Computed values

Formula & Space group & System & Theory & Remark & Result \\
\hline
wurtz-stannite CdLi$_2$S$_4$Si & - & In$_{Cd}$ center & hybrid DFT (HSE06) & - & (0/1+) level relative to the valence band maximum 2.89 eV; donor ionization energy (0/1+) 0.97 eV; acceptor ionization energy (1−/0) 2.91 eV; (1−/0) level's depth below the conduction band minimum 0.96 eV \\
monoclinic HfO2 & P21/c & Lu on Hf's site next to Si on Hf's site & DFT (r2SCAN) & some electrons of Lu_Hf–Si_Hf(-2) may be the host's own; some electrons of Lu_Hf–Si_Hf(-3) may be the host's own & (3−/2−) level relative to the valence band maximum 4.59 eV \\
2H-S$_2$W & - & W$_{S}$ center & r2SCAN+rVV10 with HSE06 band edges & - & (0/1+) level relative to the valence band maximum 0.81 eV; donor ionization energy (0/1+) 0.85 eV \\
N$_2$O$_3$Zr$_3$ & Cm, #8 & Al$_{Zr}$ center, on the 2a site, fractional coordinates 0.72, 0, 0.87 & r2SCAN with HSE06 band edges & further charges may be stable & acceptor ionization energy (1−/0) 0.45 eV; (1−/0) level's depth below the conduction band minimum 3.43 eV \\